DFT results

formula	space group	theory	result
Ba2TiIrO6	Fm-3m	DFT-r2SCAN	interband part of Im ε(ω) at a photon energy of 0.5 eV 1.0; interband part of Im ε(ω) at a photon energy of 0.75 eV 0.22; interband part of Im ε(ω) at a photon energy of 1 eV 0.07; interband part of Im ε(ω) at a photon energy of 1.25 eV 0.02; interband part of Im ε(ω) at a photon energy of 1.5 eV 0.01; interband part of Im ε(ω) at a photon energy of 2 eV 0.18
epsilon-Cu3Sb	Pmmn	DFT-r2SCAN	shear modulus of elasticity 25.2 GPa; Young's modulus (Y) 69.5 GPa; transverse contraction ratio 0.38; theoretical density 8.88 g/cc; inverse volume compressibility 85.2 GPa; universal anisotropy index A^U 2.5